Calculated properties

- Ti2VNi (space group No. 123): DFT-r2SCAN magnetic moment 0.00 μB per formula unit
- Pu7GeBr12 (space group No. 148): r2SCAN+U magnetic moment 40.0 μB per formula unit
- TiO2 (titanium dioxide) (space group No. 139): DFT-HSE06 magnetic moment 0.00 μB per formula unit
- CdMnTe2 (space group P3m1): DFT (LDA) (remark: not the ground state) magnetic moment 5.0 μB per formula unit
- CdCrSe2 (space group No. 160): DFT-PBEsol (remark: another spin order may be lower) magnetic moment 4.0 μB per formula unit
- ErUN2 (space group P4/mmm): DFT-r2SCAN (remark: 4f moments left out) magnetic moment 0.00 μB per formula unit
- Mg2SeS (space group No. 166): DFT-HSE06 magnetic moment 0.00 μB per formula unit
- Ca23SnGe4O32 (space group Amm2): DFT-HSE06 magnetic moment 0.00 μB per formula unit
- UCuGe (space group No. 187): DFT-HSE06 magnetic moment 2.78 μB per formula unit
- VPt3S8 (space group No. 10): PBE+D3(BJ) (remark: another spin order may be lower) magnetic moment 1.18 μB per formula unit
- Sc6FeTe2 (space group P-62m): DFT-r2SCAN magnetic moment 2.16 μB per formula unit
- antiperovskite K3OBr: DFT-r2SCAN magnetic moment 0.00 μB per formula unit
- Cu3Nb2O8 (space group No. 2): r2SCAN+U magnetic moment 0.00 μB per formula unit
- Sc3Ag2 (space group I4/mmm): DFT-r2SCAN magnetic moment 0.00 μB per formula unit
- LaAuSb2 (space group P4/nmm): DFT-r2SCAN magnetic moment 0.00 μB per formula unit
- TaO2I (space group Cmcm): DFT-r2SCAN magnetic moment 0.00 μB per formula unit